Computed values

| formula | symmetry | theory | result |
|---|---|---|---|
| Rb4P2S6·6H2O | P21/c | r²SCAN | single-crystal elastic constant C46 1.4 GPa |
| Ba$_{3}$Si$_{5}$ | Cmcm, No. 63 | r²SCAN | single-crystal elastic constant C44 25.1 GPa; single-crystal elastic constant C55 30.5 GPa; single-crystal elastic constant C66 23.3 GPa |
| LaNbN2 | Pnma | r²SCAN | single-crystal elastic constant C11 405 GPa; single-crystal elastic constant C12 126 GPa; single-crystal elastic constant C13 119 GPa; single-crystal elastic constant C22 272 GPa; single-crystal elastic constant C23 127 GPa; single-crystal elastic constant C33 363 GPa |
| Ti$_{7}$S$_{12}$ | P$\bar{1}$, No. 2 | r²SCAN | single-crystal elastic constant C44 35.3 GPa; single-crystal elastic constant C55 32.1 GPa; single-crystal elastic constant C66 60.9 GPa; single-crystal elastic constant C14 -1.2 GPa; single-crystal elastic constant C15 -0.5 GPa; single-crystal elastic constant C16 0.5 GPa |
| YCu$_{2}$As$_{2}$O$_{4}$Te$_{2}$ | C2/m, No. 12 | r²SCAN | single-crystal elastic constant C44 32.5 GPa; single-crystal elastic constant C55 32.4 GPa; single-crystal elastic constant C66 22.3 GPa; single-crystal elastic constant C15 -14.0 GPa; single-crystal elastic constant C25 -18.9 GPa; single-crystal elastic constant C35 -15.5 GPa |
| Rh(O$_{2}$)F$_{4}$ | P$\bar{1}$, No. 2 | r2SCAN+rVV10 | single-crystal elastic constant C45 -1.3 GPa; single-crystal elastic constant C46 -0.5 GPa; single-crystal elastic constant C56 2.9 GPa |
| FeCo$_{2}$Al$_{3}$ | P4/mmm, No. 123 | r²SCAN | single-crystal elastic constant C11 324 GPa; single-crystal elastic constant C12 77.3 GPa; single-crystal elastic constant C13 103 GPa; single-crystal elastic constant C33 231 GPa; single-crystal elastic constant C44 128 GPa; single-crystal elastic constant C66 138 GPa |
| Cu$_{4}$In | I4/m, No. 87 | r²SCAN | single-crystal elastic constant C11 164 GPa; single-crystal elastic constant C12 100 GPa; single-crystal elastic constant C13 132 GPa; single-crystal elastic constant C33 137 GPa; single-crystal elastic constant C44 70.4 GPa; single-crystal elastic constant C66 32.3 GPa |
| KCu3Se2 | C2/m | r²SCAN | single-crystal elastic constant C11 92.8 GPa; single-crystal elastic constant C12 20.8 GPa; single-crystal elastic constant C13 28.4 GPa; single-crystal elastic constant C22 92.9 GPa; single-crystal elastic constant C23 27.4 GPa; single-crystal elastic constant C33 58.5 GPa |
| FeSi-type OsSi | P213 | r²SCAN | single-crystal elastic constant C11 268 GPa; single-crystal elastic constant C12 202 GPa; single-crystal elastic constant C44 166 GPa |
| tin sesquiselenide (Sn$_{2}$Se$_{3}$) | Cc, No. 9 | r2SCAN+rVV10 | single-crystal elastic constant C11 34.8 GPa; single-crystal elastic constant C12 4.6 GPa; single-crystal elastic constant C13 21.9 GPa; single-crystal elastic constant C22 28.9 GPa; single-crystal elastic constant C23 13.4 GPa; single-crystal elastic constant C33 50.7 GPa |
| TaNb14Mo | P4/mmm | r²SCAN | single-crystal elastic constant C11 260 GPa; single-crystal elastic constant C12 141 GPa; single-crystal elastic constant C13 142 GPa; single-crystal elastic constant C33 259 GPa; single-crystal elastic constant C44 9.9 GPa; single-crystal elastic constant C66 7.8 GPa |
| NbVMo | I4mm | r²SCAN | single-crystal elastic constant C11 332 GPa; single-crystal elastic constant C12 144 GPa; single-crystal elastic constant C13 147 GPa; single-crystal elastic constant C33 318 GPa; single-crystal elastic constant C44 14.9 GPa; single-crystal elastic constant C66 15.9 GPa |
| Cs$_{3}$PuO$_{4}$(OH)$_{2}$·3H$_{2}$O | C2/c, No. 15 | r²SCAN | single-crystal elastic constant C46 1.7 GPa |
| SrCuCrS3 | Cmcm | r²SCAN | single-crystal elastic constant C44 25.0 GPa; single-crystal elastic constant C55 37.8 GPa; single-crystal elastic constant C66 55.2 GPa |
| ordered Mg$_{0.5}$Hg$_{0.5}$Se | Cm, No. 8 | r2SCAN+rVV10 and r2SCAN | single-crystal elastic constant C11 79.7 GPa; single-crystal elastic constant C12 35.9 GPa; single-crystal elastic constant C13 39.0 GPa; single-crystal elastic constant C22 77.4 GPa; single-crystal elastic constant C23 44.0 GPa; single-crystal elastic constant C33 68.3 GPa |